First-principles data

Within r2SCAN+rVV10, Cs$_2$SiTe$_4$ [C2/m] is found to have an E$_{hull}$ of 0.0 meV/atom, an atomization energy per atom of 3.09 eV atom⁻¹, a crystal density of 4.44 g cm⁻³ and a formation energy with SOC of -0.749 eV atom⁻¹. Within r²SCAN, NaRhSe$_2$ [R3m] is found to have a cell volume per atom of 22.3 Å^3/atom. Within rVV10, TaVMoS$_6$ [P3m1] (remark: without LO-TO splitting) is found to have a highest Γ-point phonon frequency of 427 cm^-1. the hexagonal niobium nitride (10-10)/cotunnite-type barium hydride (001) interface was studied in r2SCAN+rVV10, where its shortest film–substrate distance equals 1.84 Å and its interface dipole potential step ΔV equals 2.31 eV.